DFT results

Crystal  Space group  Method  Result
Fe3CoSn8  No. 89  MACE-MPA-0 (machine-learned potential)  volume of the conventional unit cell (Z = 1) 227.5 Å³
ordered Mg1.5Zn0.5YSi2  No. 69  HSE12  volume of the conventional unit cell 775.2 Å³; number of atoms in the cell 40
TlPbGaCl6  No. 143  MS2  volume of the conventional unit cell (9 atoms) 247.0 Å³
InTaO  Cm  r2SCAN  volume of the conventional unit cell 2496 Å³; number of atoms in the cell 144
Fr2RbTlBr6  No. 225  r2SCAN+rVV10  volume of the conventional unit cell (40 atoms) 1639 Å³
CuAsS  Pmn21  SevenNet-l3i5 (machine-learned potential)  volume of the conventional unit cell (6 atoms) 105.7 Å³
Sc6In3PN2  C2/m  SOGGA11  volume of the conventional unit cell (24 atoms) 467.6 Å³
C7H12O10PbS  P-1  r2SCAN+rVV10  volume of the conventional unit cell (62 atoms) 589.0 Å³
hexagonal cadmium telluride  -  PET-MAD-S 1.6 (machine-learned potential)  volume of the conventional unit cell (Z = 2) 140.9 Å³
Ti2VC3  No. 139  PET-OMAD-S (machine-learned potential)  volume of the conventional unit cell (12 atoms) 113.8 Å³
NbPt7  No. 225  GFN1-xTB (tight binding)  volume of the conventional unit cell 545.9 Å³; number of atoms in the cell 32; volume per atom 17.06 Å³
Hf3ZrNi6  Cm  HSE06  volume of the conventional unit cell (20 atoms) 300.4 Å³
Pb4S2SeTe  No. 6  rev-vdW-DF2  volume of the conventional unit cell 238.7 Å³; number of formula units Z 1
LaFePtSi2  No. 119  MACE-MPA-0 (machine-learned potential)  volume of the conventional unit cell 173.7 Å³; number of atoms in the cell 10; volume per atom 17.37 Å³
Na4CaBi2  R3m  r2SCAN+rVV10  volume of the conventional unit cell (hexagonal axes) 634.6 Å³; number of atoms in the cell 21
ordered In0.2Al0.8Sb  No. 82  PET-OMat-S (machine-learned potential)  volume of the conventional unit cell 627.2 Å³; number of atoms in the cell 20
Hg2ZnS3  No. 156  r2SCAN  volume of the conventional unit cell 142.9 Å³; number of formula units Z 1
ScAlN2  R-3m  revPBE  volume of the conventional unit cell (hexagonal axes) 121.6 Å³; number of formula units Z 3
TaWCo6  No. 225  MACE-MPA-0 (machine-learned potential)  volume of the conventional unit cell (Z = 4) 381.3 Å³
Ga4SnSe7  No. 7  PBE0  volume of the conventional unit cell (24 atoms) 657.1 Å³
ZrCo2In  Fm-3m  OFR2  volume of the conventional unit cell 238.3 Å³; number of atoms in the cell 16
MgY2HfO6  R-3  HSE06  volume of the conventional unit cell (hexagonal axes) 375.4 Å³; number of atoms in the cell 30; volume per atom 12.51 Å³
ordered Hf0.5Zr0.5Ir2Zn  No. 119  MACE-MPA-0 (machine-learned potential)  volume of the conventional unit cell (32 atoms) 502.5 Å³
TaVSi  No. 139  r2SCAN  volume of the conventional unit cell 174.6 Å³; number of atoms in the cell 12; volume per atom 14.55 Å³
ScBiIn2O6  P-6m2  r2SCAN  volume of the conventional unit cell 282.4 Å³; number of formula units Z 2
AuN2Te  No. 2  r2SCAN+D3(BJ)  volume of the conventional unit cell 208.8 Å³; number of atoms in the cell 8
Ta3W2Ru  No. 123  PBEsol  volume of the conventional unit cell 97.19 Å³; number of atoms in the cell 6
Pb2SnS2Te  No. 156  LDA  volume of the conventional unit cell (6 atoms) 158.6 Å³
Re4S2Se5Te  No. 156  rev-vdW-DF2  volume of the conventional unit cell 239.6 Å³; number of formula units Z 1
ordered Cd0.4Zn0.6S0.8Se0.2  No. 160  PBEsol  volume of the conventional unit cell (hexagonal axes, 30 atoms) 659.1 Å³; volume per atom 21.97 Å³
ordered Ti0.5Zr0.5O2  No. 119  vdW-DF-cx  volume of the conventional unit cell 154.6 Å³; number of atoms in the cell 12
CoNi3Ge2Si2  No. 6  PBE  volume of the conventional unit cell 103.4 Å³; number of atoms in the cell 8